Computed values

* GdCoAl5 (space group P4/mmm): r²SCAN conventional cell volume (Z = 1) 120.2 Å³
* GeSi (space group #44): GFN1-xTB (tight binding) cell volume V 277.7 Å³, number of formula units Z 6, volume per atom 23.14 Å³
* ZrMnB4 (space group Pbam): r²SCAN unit-cell volume 214.8 Å³, number of formula units Z 4
* Al2Bi2O3Sr3 (space group #155): r2SCANh volume of the conventional unit cell (hexagonal axes) 732.6 Å³, number of atoms in the cell 30
* silicon dioxide (space group #198): SCAN cell volume V (Z = 8) 356.1 Å³
* YLuNi2In4 (space group Amm2): GGA-PBEsol unit cell volume 315.6 Å³, number of atoms in the cell 16
* CuGa2Zn (space group #63): GGA-PBEsol conventional cell volume 242.1 Å³, number of atoms in the cell 16
* CaS2Y (space group #123): r²SCAN conventional cell volume (4 atoms) 87.25 Å³, volume per atom 21.81 Å³
* NiO2 (space group Fm-3m): rev-vdW-DF2 unit cell volume (Z = 4) 102.9 Å³, volume per atom 8.575 Å³
* La3RhO7 (space group Cmcm): r²SCAN unit-cell volume 631.8 Å³, number of atoms in the cell 44, volume per atom 14.36 Å³
* B2MoO6 (space group #4): r2SCAN+U+rVV10 unit cell volume 214.2 Å³, number of atoms in the cell 18
* Ag2S2SeTe (space group #36): r²SCAN cell volume (24 atoms) 643.9 Å³